Q: What does PBEsol give for MoAl₁₂ [Im3̄, No. 204]?
A: The unit-cell volume is 428.9 Å³, the number of atoms in the cell is 26 and the volume per atom is 16.50 Å³.